Rb4CuPBr3 (space group P-6m2) | PBEsol | total spin moment per formula unit: 0.07 μB
Co3CuAl3 (space group R3m) | PBEsol (remark: doubtful; another spin order may be lower) | magnetic moment: 2.40 μB/formula unit